{"formula": "Al1 Ir1 Li1 Nb1", "sg": "F-43m", "xc": "PET-OMat-S+D3(BJ) (machine-learned potential)", "cell volume V [Å³]": 227.3, "number of atoms in the cell": 16, "volume per atom [Å³]": 14.21}
{"formula": "Cd2 S1 Se1", "sg": "R-3m", "xc": "PBE", "cell volume V (hexagonal axes) [Å³]": 266.6, "number of formula units Z": 3}
{"formula": "Cd3NSb", "sg": "Pmmm", "xc": "PBE", "cell volume V (5 atoms) [Å³]": 111.3}
{"formula": "ordered CdSe0.5Te0.5", "sg": "R3m", "xc": "PET-MAD-S 1.6 (machine-learned potential)", "cell volume V (hexagonal axes) [Å³]": 767.0, "number of atoms in the cell": 24}